{"formula": "Y2OI3", "sg": "C2/m, #12", "xc": "r2SCAN+rVV10", "slope of Eg versus pressure [meV/GPa]": -56.4, "theoretical volume deformation potential of the band gap aV [eV]": 0.91, "theoretical dE_g^dir/d ln V [eV]": 0.67, "bulk modulus B [GPa]": 16.2}
{"formula": "Sr3Tl2Pb", "sg": "Cmmm, #65", "xc": "r2SCAN", "real dielectric function ε1(633 nm)": -9.6, "imaginary part of the dielectric constant at a wavelength of 633 nm": 7.0}
{"formula": "Sc4AsO2", "sg": "Cccm", "xc": "r2SCAN", "E_f [eV atom⁻¹]": -2.20}
{"formula": "Cs2YbCl4", "sg": "I4/mmm, #139", "xc": "r2SCAN+rVV10 and r2SCAN", "dimensionless Fröhlich coupling strength for electrons": 3.99, "electron polaron binding energy Ep [meV]": 73, "effective mass of the electron polaron [m0]": 1.1, "Fröhlich α (holes)": 25.0, "average LO phonon energy [meV]": 17}
{"formula": "SrNb3Se6", "sg": "P63/mcm", "xc": "HSE06", "theoretical electronic band gap [eV]": 0.00}
{"formula": "hexagonal NbN(10-10) contact on rock-salt KH(100), lattice match 2", "xc": "r2SCAN+rVV10 with HSE06 band edges", "remark": "this method failed a lab check: a barrier's change between two metals on one substrate", "ΦBn [eV]": 3.93, "ΦBp [eV]": 0.572}
{"formula": "In5PAsSb3", "sg": "Imm2", "xc": "PBEsol", "lowest Γ-point phonon frequency excluding acoustic modes (imaginary reported as negative) [1/cm]": 32.41, "average κL at room temperature [W/(m·K)]": 7.148, "mean κ_lat of the monoisotopic crystal at room temperature [W/(m·K)]": 7.166}
{"formula": "beta-gallium sesquioxide", "sg": "C2/m, #12", "case": "complex formed by a germanium dopant on a gallium site and a calcium dopant on a gallium site", "xc": "HSE06", "remark": "shallow levels aren't counted", "maximum stable charge [e]": 1, "lowest stable charge state [e]": 0}